Computed values

DFT-r2SCAN predicts that Sc3RuPt2 in P4/mmm has a cell volume of 102.7 Å³, a number of formula units Z of 1 and a volume per atom of 17.12 Å³.
r²SCAN+D4 predicts that antifluorite Li2Te has a cell volume of 272.9 Å³ and a number of formula units Z of 4.
EAM (force field) gives NiFe in Pm-3m a cell volume (2 atoms) of 23.13 Å³ and a volume per atom of 11.56 Å³.
PET-MAD-S 1.6+D3(BJ) (machine-learned potential) predicts that SrTeO4 in P2/c has a cell volume of 172.6 Å³, a number of atoms in the cell of 12 and a volume per atom of 14.38 Å³.
DFT-PBE predicts that stannite Cu2HgSiTe4 in I-42m has a cell volume of 464.1 Å³ and a number of formula units Z of 2.
r²SCAN+rVV10 gives SrSnNbN3 in P2_1/c a cell volume of 386.6 Å³ and a number of formula units Z of 4.
r²SCANh predicts that AlGe2As in Pmn21 has a cell volume (Z = 4) of 365.0 Å³.
DFT-r2SCAN predicts that Lu5Pd2Au in P4/ncc has a cell volume of 737.9 Å³ and a number of atoms in the cell of 32.
DFT-HSE06 gives LiTlHfF6 in P312 a cell volume (9 atoms) of 159.5 Å³ and a volume per atom of 17.72 Å³.
r²SCAN+rVV10 gives PdTe3Se2 in P-3m1 a cell volume of 150.0 Å³ and a number of formula units Z of 1.
DFT-r2SCAN predicts that CoGe in Pnma has a cell volume of 102.5 Å³ and a number of atoms in the cell of 8.
PET-OMat-S (machine-learned potential) gives InSn5 in Cmmm (remark: doubtful: it relaxed to a cell whose proportions differ from the given one's by over 8%) a cell volume (12 atoms) of 333.0 Å³.